Simulation summary

compound  symmetry  system  method  electronic density of states near the Fermi level (within about 0.2 eV) [states/eV per atom]
monoclinic Pd5Se2  C2/c, no. 15  (001) facet, 13.6 Å film  optB88-vdW  0.577
monoclinic Ga2Cu2AgAu2  C2/m, no. 12  -  r2SCAN+SOC  0.255